## BaSb2 in C2/m
PET-OMat-S (machine-learned potential) results
cell volume V: 225.0 Å³
number of atoms in the cell: 6

## Cu4SnO4 in P1
r²SCAN+rVV10 results
cell volume V (72 atoms): 792.7 Å³

## Au3Mg in I4/mmm
SevenNet-0 (machine-learned potential) results
cell volume V (8 atoms): 143.2 Å³

## Nb4CN2 in I4/mmm
DFT-r2SCAN results
cell volume V (14 atoms): 170.4 Å³

## K14(Se3)(PO4)4 in P1
DFT-r2SCAN results
cell volume V: 692.3 Å³
number of formula units Z: 1

## KCuPu2Te4 in Cmcm
r²SCAN+rVV10 results
cell volume V (Z = 4): 1030 Å³

## LiBaBeO(BO3) in P31c
DFT-r2SCAN results
cell volume V (Z = 2): 184.3 Å³

## TlMg2Br6 in P-1
r²SCAN+rVV10 results
cell volume V: 517.0 Å³
number of formula units Z: 2
volume per atom: 28.72 Å³

## Sr3CaBr8 in I4/mmm
PET-MAD-S 1.6 (machine-learned potential) results
cell volume V (24 atoms): 788.0 Å³
volume per atom: 32.83 Å³

## MgCoSb in F-43m
DFT-r2SCAN results
cell volume V (12 atoms): 216.4 Å³

## Pb2SnZnTe4 in P4/mmm
DFT-PBEsol results
cell volume V: 242.1 Å³
number of formula units Z: 1

## Al2PSb in R3m
DFT-PBE results
cell volume V (hexagonal axes): 302.6 Å³
number of formula units Z: 3

## Y2Zr5Ir3 in Cmc21
DFT-r2SCAN results
cell volume V (40 atoms): 876.0 Å³

## Nb2AlC MAX phase in P63/mmc
DFT (LDA) results
cell volume V: 112.6 Å³
number of atoms in the cell: 8

## CsRbSnI6 in F-43m
DFT-PBE results
cell volume V (Z = 4): 1709 Å³
volume per atom: 47.48 Å³

## Li4MoO5 in Cc
DFT-r2SCAN results
cell volume V (Z = 4): 350.8 Å³
volume per atom: 8.770 Å³

## YIrSn in Pnma
DFT-r2SCAN results
cell volume V (Z = 4): 254.4 Å³

## YSbBr6 in P312
HSE06+D3 results
cell volume V: 261.2 Å³
number of atoms in the cell: 8

## Mn3Co3Pt2 in P4mm
DFT-PBE results
remark: not the ground state
cell volume V: 106.8 Å³
number of atoms in the cell: 8

## CoPt3 in I4/mmm
EAM (force field) results
cell volume V: 111.5 Å³
number of formula units Z: 2

## Mn2SiGe in P21
DFT-PBEsol results
cell volume V: 94.54 Å³
number of formula units Z: 2

## Tl6WO12 in R-3
DFT-r2SCAN results
cell volume V (hexagonal axes): 776.9 Å³
number of atoms in the cell: 57
volume per atom: 13.63 Å³

## CeNF in P4/nmm
r²SCAN+rVV10 results
cell volume V (Z = 2): 86.88 Å³

## BaCaMn4Sb4 in Pm
PET-OMat-S (machine-learned potential) results
remark: doubtful: it relaxed to a cell whose proportions differ from the given one's by over 8%
cell volume V: 245.5 Å³
number of atoms in the cell: 10

## CdZnGa4Se4S4 in P-42m
DFT-r2SCAN results
cell volume V: 326.5 Å³
number of atoms in the cell: 14

## Ga2Al2P3As in Pm
GFN1-xTB (tight binding) results
cell volume V: 352.8 Å³
number of formula units Z: 2
volume per atom: 22.05 Å³

## Zn4SSe2Te in Pmm2
MS0 results
cell volume V: 187.2 Å³
number of formula units Z: 1

## Ba2BiSbO2Te3 in Cm
MACE-MPA-0 (machine-learned potential) results
cell volume V (Z = 2): 556.3 Å³

## EuY2Cu2Al7 in R-3m
DFT-r2SCAN results
cell volume V (hexagonal axes): 672.8 Å³
number of atoms in the cell: 36

## Fr3Rb(TeO3)2 in P-3m1
r²SCAN+rVV10 results
cell volume V (12 atoms): 309.6 Å³

## Nb12RuSn3 in Pmmm
DFT-r2SCAN results
cell volume V: 291.4 Å³
number of formula units Z: 1
volume per atom: 18.21 Å³

## Ni2IrGa3 in Cmmm
DFT-r2SCAN results
cell volume V (12 atoms): 180.1 Å³